{"compound": "LaAlSi", "space_group": "P-6m2", "method": "PBEsol", "remark": "doubtful", "phonon-limited basal-plane resistivity at 300 K [μΩ·cm]": 34.08, "phonon-limited electrical resistivity ρ_c at 300 K [μΩ·cm]": 39.53, "electron-phonon coupling constant λ": 0.121, "electron mean free path at 300 K [nm]": 19.25}
{"compound": "IrCo2", "space_group": "#164", "method": "PBE", "longitudinal wave velocity of the polycrystalline aggregate [km s⁻¹]": 5.443, "polycrystalline shear wave velocity [km s⁻¹]": 3.056, "Debye characteristic temperature from elastic data [K]": 437.0}